BiInO6Sb2 (Pc, no. 7); SevenNet-l3i5 (machine-learned potential); bulk modulus: 20 GPa
barium tellurate (P2_1/c, no. 14), absolute temperature 300 K; r²SCAN; lattice thermal conductivity (a): 1.9 W/(m K); lattice thermal conductivity (b): 2.7 W/(m K); lattice thermal conductivity (c): 1.4 W/(m K)